We ran r2SCAN on monoclinic Ca2AlTaO6 (C2/m, No. 12) and found that its volume per atom is 11.1 Å3/atom. When Ba2InGa3Ge4 (P-4m2) is calculated with r2SCAN, the imaginary dielectric function ε2 (interband only) at 0.5 eV is 27, the imaginary dielectric function ε2 (interband only) at 0.75 eV is 27, the imaginary dielectric function ε2 (interband only) at 1 eV is 19, the imaginary dielectric function ε2 (interband only) at 1.25 eV is 15, the imaginary dielectric function ε2 (interband only) at 1.5 eV is 19 and the imaginary dielectric function ε2 (interband only) at 2 eV is 22. When tetragonal Y5Ge2Bi (I4/mcm, No. 140) is calculated with r2SCAN, the C11 is 119 GPa, the C12 is 29.7 GPa, the C13 is 44.2 GPa, the C33 is 98.7 GPa, the C44 is 42.2 GPa and the C66 is 34.5 GPa. When the 151Eu Mössbauer resonance in rhombohedral Eu6NpO12 (R-3, No. 148) is calculated with r2SCAN, the Eu IS vs. EuF3 is 1.0 mm/s. When tetragonal Sc2Co5NiB2 (P4/mbm, No. 127) is calculated with r2SCAN, the abs(CQ) for Ni is 13.0 MHz, the highest nuclear quadrupole resonance frequency of nickel is 6.48 MHz, the electric field gradient (EFG) Vzz at boron nuclei is 0.19 ×10²¹ V/m², the EFG asymmetry (B) is 0.09, the abs(CQ) for B is 0.184 MHz and the highest nuclear quadrupole resonance frequency of boron is 0.092 MHz. We ran the bands' velocities (r2SCAN, with PBEsol's spin-orbit correction) on La4GeTe3 (I4/mmm) and found that its unscreened free-carrier plasma energy (r2SCAN meta-GGA, any SOC correction included) is 3.56 eV. We ran r2SCAN+rVV10 on R-3 ZnTiO3(0001) on R-3m Sb2Te2Se(0001) and found that its interfacial work of separation is 0.507 J/m², its shortest interatomic distance across the interface is 2.83 angstrom and its interfacial dipole energy is 0.730 eV. When monoclinic CoMn(PO4)2 (P2_1/m, No. 11) is calculated with r2SCAN+U, the average self-force constant of Co is 256 N/m, the average self-force constant of Mn is 305 N/m, the average self-force constant of P is 939 N/m and the average self-force constant of O is 341 N/m. When electrons in K5CuSb2 (R-3m) is calculated with r2SCAN+SOC, the Seebeck coefficient at 600 K and a carrier concentration of 1e+18 cm⁻³ is -454 uV/K, the Seebeck coefficient at 600 K and a carrier concentration of 1e+19 cm⁻³ is -273 uV/K, the Seebeck coefficient at 600 K and a carrier concentration of 1e+20 cm⁻³ is -171 uV/K and the Seebeck coefficient at 600 K and a carrier concentration of 1e+21 cm⁻³ is -83 uV/K. We ran HSE06+SOC on the In0.5Al0.5As0.3125P0.6875/Al0.1875Ga0.8125As0.625P0.375 heterojunction, strained to GaAs (001) and found that its CBM of Al0.1875Ga0.8125As0.625P0.375 relative to In0.5Al0.5As0.3125P0.6875 is 0.085 eV, its VBM of In0.5Al0.5As0.3125P0.6875 relative to Al0.1875Ga0.8125As0.625P0.375 is -0.311 eV, its theoretical band gap of In0.5Al0.5As0.3125P0.6875 is 2.046 eV and its theoretical band gap of Al0.1875Ga0.8125As0.625P0.375 is 1.820 eV. When orthorhombic Sc3Cu4Ge2Si2 (Immm, No. 71) is calculated with r2SCAN, the electric field gradient (EFG) Vzz at copper nuclei is -1.84 ×10²¹ V/m², the EFG asymmetry (Cu) is 0.53, the abs(CQ) for Cu is 9.81 MHz, the highest nuclear quadrupole resonance frequency of copper is 5.13 MHz, the electric field gradient (EFG) Vzz at germanium nuclei is 6.94 ×10²¹ V/m² and the EFG asymmetry (Ge) is 0.27. When Sr11Sb10 (I4/mmm) is calculated with r2SCAN+rVV10, the volume magnetization μ0M is 0.014 T and the degree of spin polarisation at the Fermi energy is 29 %.